{"compound": "InSiP3", "space_group": "Pnma", "system": "C on P's site, site 4c at 0.13 0.25 0.1, in the growth that favours it most", "method": "r²SCAN with HSE06 band edges", "formation energy with Fermi level at valence band top (charge 0) [eV]": 2.08, "formation energy with Fermi level at valence band top (charge -1) [eV]": 2.09}